Calculated properties

When rhombohedral Hg2Zn5STe6 in R3m, #160 is calculated with DFT (PBEsol), the density is 6.370 g/cm³, the mean distance to the nearest neighbour is 2.603 Å, the lattice constant a is 4.305 Å and the mean distance from the Hg site to its 4 nearest neighbours is 2.763 Å.

We ran DFT (r2SCAN) on cubic NiMn2Se4 in Fd-3m, #227 and found that its electrons per atom (filled shells, Ni 3d) is 8.7, its band centre from the Fermi level (filled shells, Ni 3d) is -2.21 eV, its electrons per atom (filled shells, Mn 3d) is 5.3, its band centre from the Fermi level (filled shells, Mn 3d) is -3.57 eV, its electrons per atom (filled shells, Se 4p) is 4.7 and its band centre from the Fermi level (filled shells, Se 4p) is -3.57 eV.

We ran DFT (r2SCAN) on orthorhombic CeNpN3 in Pnma, #62 and found that its electrons per atom (filled shells, Ce 5d) is 1.4, its band centre from the Fermi level (filled shells, Ce 5d) is -3.53 eV, its electrons per atom (filled shells, Ce 4f) is 1.1, its band centre from the Fermi level (filled shells, Ce 4f) is -0.64 eV, its electrons per atom (filled shells, Np 6d) is 1.8 and its band centre from the Fermi level (filled shells, Np 6d) is -4.14 eV.

We ran r²SCAN+rVV10 on cubic Rb2Se (111) covered by rhombohedral Sb2Te3 (0001) and found that its work of separation is 0.21 J/m², its shortest distance across is 3.56 Å and its interface dipole is 1.21 eV.

When orthorhombic Bi2TeO5 (100) covered by 3C-Ag (110) is calculated with r²SCAN+rVV10, the shortest distance across is 2.36 Å and the interface dipole is 0.575 eV.

When triclinic La13Au2 in P-1, #2 is calculated with DFT (r2SCAN), the nearest neighbours (La–Au) is 3.10 Å and the nearest neighbours (La–La) is 3.39 Å.

When tetragonal Rb2Ca2SbBi in P4mm, #99 (uniaxially strained by +3% along [100]) is calculated with DFT (r2SCAN), the energy relative to the unstrained cell is 3.804 meV/atom and the uniaxial stress, positive in tension is 0.964 GPa.

When orthorhombic Ca2LaRh2 in Immm, #71 is calculated with DFT (r2SCAN), the interband ε2 (3 eV) is 12 and the interband ε2 (5 eV) is 5.5.

When orthorhombic Cs2KPtO2 in Pnnm, #58 is calculated with r²SCAN+rVV10, the magnetic moment is 0.17 μB per atom.

We ran DFT (r2SCAN) on tetragonal Zr4Nb3 in I4/mmm, #139 (using the Ta4Nb3 cell parameters) and found that its density of states within about 0.2 eV of the Fermi level is 1.590 states/eV per atom.

When the complex formed by a vacancy on the O sublattice and H at an interstitial site (V_O–H_i) in cuprite (Cu2O) is calculated with DFT (r2SCAN) (remark: the host may rearrange around H_i(-1)), the binding energy (positive if they attract) (v_O(0) + H_i(-1) → v_O–H_i(-1)) is 0.46 eV.

We ran DFT (r2SCAN) on W6Fe7 mu phase and found that its plasma frequency is 1.93 eV, its rms Fermi velocity is 1.42 ×10⁵ m/s, its resistivity times mean free path is 20.9 ×10⁻¹⁶ Ω m², its lowest plasma frequency is 1.92 eV, its highest plasma frequency is 1.93 eV and its resistivity times mean free path along best axis is 20.5 ×10⁻¹⁶ Ω m².

We ran DFT (r2SCAN) on rhombohedral Sc3Rh4Sb in R-3m, #166 and found that its electrons per atom (filled shells, Sc 3d) is 1.8, its band centre from the Fermi level (filled shells, Sc 3d) is -2.81 eV, its electrons per atom (filled shells, Rh 4d) is 8.5, its band centre from the Fermi level (filled shells, Rh 4d) is -2.90 eV, its electrons per atom (filled shells, Sb 5s) is 1.5 and its band centre from the Fermi level (filled shells, Sb 5s) is -10.91 eV.

We ran r²SCAN+SOC on holes in tetragonal AuCl in I41/amd, #141 and found that its highest power factor over relaxation time (300 K) is 4.1 ×10¹⁰ W/(m K² s), its highest power factor over relaxation time (600 K) is 11 ×10¹⁰ W/(m K² s) and its highest power factor over relaxation time (900 K) is 20 ×10¹⁰ W/(m K² s).

When holes in orthorhombic KAuSe in Cmcm, #63 is calculated with r²SCAN+SOC, the highest power factor over relaxation time (with a coefficient of at least 100 microvolt per K, 300 K) is 5.9 ×10¹⁰ W/(m K² s).

When the (001) surface of NaCdSb in Pnma (ending in Na over Sb, from the bulk band edges) is calculated with r²SCAN+rVV10, the surface ionization energy is 3.41 eV.